Computed values

MgCu4Sn-type Ni4MgNd by r2SCAN meta-GGA → V_zz at the Nd nucleus 0.00 ×10²¹ V/m², V_zz at the Mg nucleus 0.00 ×10²¹ V/m², V_zz at the Ni nucleus -1.65 ×10²¹ V/m², η_Q(Ni) 0.00, abs(C_Q) for Ni 6.46 MHz, highest pure quadrupole resonance frequency of nickel 3.23 MHz
α-MoB (001)/fluorite-type RaF2 (110) junction by r²SCAN+rVV10 → minimum distance across the interface d_min 2.17 Å, interface dipole 2.06 eV
BaZn2P2O8 in P21/c, monoclinic, Li_Zn center, Wyckoff position 4e (0.43, 0.07, 0.71), at the chemical potential limit most favorable to the defect by r²SCAN with HSE06 band edges (remark: further charges may be stable) → defect formation energy at mid-gap 0.12 eV
Ac2ZnO4 in I4/mmm, tetragonal by N12 → bulk modulus B 146 GPa
BaMo4O16P2 in I-42m, tetragonal, Y_Ba center by HSE06 hybrid DFT (remark: further charges may be stable) → trap level E_t − E_v (1+/0) 2.08 eV, trap depth E_c − E_t (1+/0) 1.13 eV, trap level E_t − E_v (0/1-) 2.85 eV, trap depth E_c − E_t (0/1-) 0.36 eV
SnSi2 in I41/amd, tetragonal, lattice parameters set to GeSi2 values by HSE06 hybrid DFT (remark: doubtful) → calculated energy band gap 0.34 eV
LaAlO3 (10−10)/Pt (111) interface by r²SCAN+rVV10 (remark: this method failed a lab check: a work of adhesion's change between two substrates) → interfacial work of separation 1.13 J m⁻², adhesion energy W_ad (capped at twice the metal's surface energy) 1.13 J m⁻², equilibrium wetting angle θ_eq 117 °
Cd2SeS in P-4m2, N on S's site by r²SCAN+rVV10 with HSE06 band edges → number of unpaired electrons (q = +2) 1, number of unpaired electrons (q = +1) 0.00, number of unpaired electrons (q = 0) 1, number of unpaired electrons (q = -1) 0.00
Pb2Nb2O15Se4 in C2/c, monoclinic, at the r²SCAN equilibrium geometry by G0W0 from r²SCAN → calculated energy band gap 4.62 eV [experiment: Pb2Nb2O15Se4 (monoclinic): band gap 3.15 eV]
Sn2Ru2BaB in P4/mmm, tetragonal by r2SCAN meta-GGA → reflectance trough wavelength 540 nm, R_min at the reflectivity dip 39 %
CrGe in P213, cubic by r2SCAN meta-GGA → mean Cr on-site force constant 126 N/m, mean Ge on-site force constant 121 N/m
CuNi2Hf in Pmmn, orthorhombic by r2SCAN meta-GGA → total DOS at the Fermi energy calculated with SOC 0.47 per eV per atom, cohesive energy per atom with spin-orbit coupling (SOC) 5.12 eV atom⁻¹